Simulation summary

At the PBEsol+DMFT level, CrB-type molybdenum monoboride(100) (thickness t = 4.7 Å) shows a largest paramagnetic-state d-shell local moment at long times of 0.203 μ_B, a largest instantaneous d-shell moment m_inst of 1.794 μ_B and an effective mass enhancement of 1.145.
According to r2SCAN+rVV10, monoclinic cesium yttrium thorium sulfide Cs3Y2ThS6 [#12] has a Fermi-level DOS projected onto Y 4d orbitals (per eV per Y atom) of 0.77, a Fermi-level DOS projected onto Th 6d orbitals (per eV per Th atom) of 0.86, a Fermi-level DOS projected onto Th 5f orbitals (per eV per Th atom) of 0.20 and a Fermi-level DOS projected onto S 3p orbitals (per eV per S atom) of 0.052.